{"compound": "Sc3ZrO (scandium zirconium oxide)", "space_group": "Cm", "method": "r²SCAN", "magnetization M [μB/atom]": 0.00}
{"compound": "Gd3Co2Ge3", "space_group": "Cmcm", "method": "r²SCAN", "magnetization M [μB/atom]": 2.40}